DFT results

compound  space group  functional  result
orthorhombic ordered Mg0.4Cd0.2Zn0.4O  Imm2, No. 44  r²SCAN+D3(BJ)  cell volume V (20 atoms) 249.3 Å³; volume per atom 12.46 Å³
Hf2Te3  R-3  PET-OMAD-S (machine-learned potential)  cell volume V (hexagonal axes, Z = 6) 807.1 Å³; volume per atom 26.90 Å³
orthorhombic Ag1 Co1 O4 Ti1  Pnma, No. 62  PBE+U  cell volume V 340.5 Å³; number of formula units Z 4
orthorhombic Ni2 Te1  Cmcm, No. 63  rVV10  cell volume V 218.1 Å³; number of atoms in the cell 12
monoclinic Mo1 S1 Se3 Ti1  Pm, No. 6  r²SCAN+rVV10  cell volume V (6 atoms) 122.4 Å³; volume per atom 20.40 Å³
tetragonal Co1 Ni3  P4/nmm, No. 129  r²SCAN  cell volume V 84.64 Å³; number of formula units Z 2
tetragonal Br6 Cs2 Ru1  I4/mmm, No. 139  r²SCAN+rVV10  cell volume V 591.8 Å³; number of formula units Z 2
triclinic Rb1 S1 Sb1 Se1  P-1, No. 2  r²SCAN+rVV10  cell volume V (Z = 2) 267.0 Å³; volume per atom 33.38 Å³